{"compound": "ZnIn2SnP4", "space_group": "I-42m", "method": "r²SCANh, of the electrons alone, at long wavelengths", "optical anisotropy Δn": 0.007, "refractive index": 3.064}
{"compound": "L-SbOF", "method": "HSE06, of the electrons alone, at long wavelengths", "optical anisotropy Δn": 0.298, "refractive index": 1.820}
{"compound": "LN-type SnZnO3", "method": "r²SCANh, of the electrons alone, at long wavelengths", "optical anisotropy Δn": 0.033, "refractive index": 2.015}
{"compound": "monoclinic Zn2As2O7", "space_group": "C2/c, No. 15", "method": "r²SCAN, of the electrons alone, at long wavelengths", "optical anisotropy Δn": 0.035, "refractive index": 1.835}